{"compound": "titanium tin sulfide (Ti₃Sn₅S₁₂)", "space_group": "Pm", "system": "(10-1) face", "method": "r²SCAN+rVV10", "remark": "may be polar", "surface energy [J/m^2]": 0.33}
{"compound": "cobalt oxide (CoO)", "space_group": "R-3m", "system": "300 K", "method": "r²SCAN+U", "median phonon mean free path for heat conduction [nm]": 24, "median velocity of the phonons responsible for heat conduction [km s⁻¹]": 3.4, "median heat-carrier lifetime [ps]": 6.8}